Calculated properties

Calculations on U2B2C (I4/mmm) with DFT (r2SCAN) yield a density of 11.96 g/cm³, a cohesive energy of 6.19 eV/atom and a states at Fermi level of 1.101 per eV per atom.

Calculations on NaCu5Se3 (P4/nmm) with hybrid DFT (HSE06) yield a density of 6.12 g/cm³ and an energy above competing phases of 32 meV/atom.

Calculations on SrPbF6 (R-3) with DFT (r2SCAN) yield a density of 6.27 g/cm³, an energy above competing phases of 22 meV/atom and a cohesive energy of 4.15 eV/atom.

With DFT (r2SCAN), we obtain for NaPCO (R3m) a density of 1.682 g/cm³.